Crystal	Space group	Method	Remark	Result
Ag2BaGaTe4	I-42m	r2SCAN+rVV10	-	distance between the nearest gallium and tellurium atoms 2.61 Å; distance between the nearest silver and tellurium atoms 2.83 Å; distance between the nearest barium and tellurium atoms 3.53 Å
Ir3RuSi4Y2	P-4m2	r2SCAN	-	shear modulus G 58.5 GPa; Young modulus 159 GPa; ν 0.36; ρ_calc 9.69 g cm⁻³; bulk modulus −V(∂P/∂V) 188 GPa; universal elastic anisotropy index 0.03
AgO6Sb3	P2/m	HSE06	without LO-TO splitting	highest-frequency Γ mode without LO–TO splitting 697 cm^-1
BaF8Mo2	Immm	r2SCAN+U and HSE06	-	optical dielectric constant 2.56; ionic dielectric constant ε_ion 4.29; RI 1.60; optical birefringence 0.111; optical reflectivity at photon energies below Eg 0.053; electronic polarizability αe 13.2 Å³ per formula unit
P6/mmm BaAg5 (11-21) on a Pmc2_1 AlInN2 (010) [wurtzite (10-10)] substrate	-	r2SCAN+rVV10	this method failed a lab check: work of separation	work of interfacial separation 1.84 J m⁻²
LaP3Sr3	P2_13	r2SCAN+rVV10 and r2SCAN	-	αe 1.31; stabilisation energy of the electron polaron 43 meV; electron polaron mass 0.94 m₀; hole–LO-phonon Fröhlich coupling αh 0.971; polaron binding energy Ep (holes) 31 meV; effective mass of the hole polaron 0.57 m₀
Au6SiSn2Sr3	P-3m1	r2SCAN	-	imaginary part of the dielectric constant due to interband transitions at 3 eV 11; imaginary part of the dielectric constant due to interband transitions at 5 eV 3.9
O7SrTa2Tl2	I4/mmm	r2SCAN shifted to the HSE06 gap	-	static refractive index n(0) 2.21; optical dielectric constant 4.90; index of refraction at 589 nm 2.29; long-wavelength Δn 0.014; Δn(589 nm) 0.005; V-number 22